Cs4Au7Sn2 (R-3m) by PET-OMat-S (machine-learned potential) → unit-cell volume (hexagonal axes, 39 atoms) 1289 Å³
DyNiC2 (Amm2) by r2SCAN → unit-cell volume 96.08 Å³, number of atoms in the cell 8, volume per atom 12.01 Å³
LiRh3Co2O8 (R3m) by PBE+U → unit-cell volume (hexagonal axes, Z = 3) 454.4 Å³, volume per atom 10.82 Å³
Pb(XeF2)3(AsF6)2 (C2/m) by r2SCAN+rVV10 → unit-cell volume (96 atoms) 1562 Å³
HfZrSe2Te2 (P2/m) by r2SCAN+D3(BJ) → unit-cell volume 170.3 Å³, number of atoms in the cell 6, volume per atom 28.38 Å³
Si2CGe (P-4m2) by PET-OMAD-S (machine-learned potential) → unit-cell volume 59.90 Å³, number of atoms in the cell 4
GaAlN2 (Pna2_1) by PBEsol → unit-cell volume 174.8 Å³, number of formula units Z 4
HgGeF6 (R-3) by MACE-MPA-0+D3(BJ) (machine-learned potential) → unit-cell volume (hexagonal axes) 331.9 Å³, number of formula units Z 3
LaNiAl (P-62m) by r2SCAN+rVV10+SOC → unit-cell volume 178.2 Å³, number of atoms in the cell 9
SnZrBr6 (C2/m) by rVV10 → unit-cell volume 531.2 Å³, number of atoms in the cell 16
MgSiAs2 (Pna2_1) by PBEsol → unit-cell volume (Z = 4) 375.8 Å³
Ba2Sr2CaO5 (Cm) by HSE06 → unit-cell volume 361.9 Å³, number of formula units Z 2, volume per atom 18.09 Å³
MgTeO3 (R-3) by r2SCAN+rVV10 → unit-cell volume (hexagonal axes, Z = 6) 438.3 Å³
RbNaMgCl4 (I4mm) by rSCAN → unit-cell volume (14 atoms) 372.5 Å³
Fe2MnSi (Fm-3m) by r2SCAN → unit-cell volume (Z = 4) 172.5 Å³, volume per atom 10.78 Å³
ZrIrBe (Pnma) by PBEsol → unit-cell volume (12 atoms) 173.9 Å³
Zr3AuN (I4/mcm) by r2SCAN+rVV10 → unit-cell volume (Z = 4) 347.8 Å³
LiO (P-62m) by r2SCAN → unit-cell volume 96.25 Å³, number of atoms in the cell 12
W2Ge3 (C2/m) by r2SCAN → unit-cell volume 340.7 Å³, number of formula units Z 4, volume per atom 17.04 Å³
Ba2In2Se5 (Pbca) by BEEF-vdW → unit-cell volume (72 atoms) 2369 Å³
Ta3Rh (Pm-3n) by PET-OMat-S (machine-learned potential) → unit-cell volume (Z = 2) 137.7 Å³
Hf4RuCo (I422) by r2SCAN+rVV10 → unit-cell volume 222.6 Å³, number of formula units Z 2
Si5C3 (P-43m) by PBEsol → unit-cell volume 99.87 Å³, number of formula units Z 1, volume per atom 12.48 Å³
LaLiIn5 (P4/mmm) by PBEsol → unit-cell volume 171.6 Å³, number of atoms in the cell 7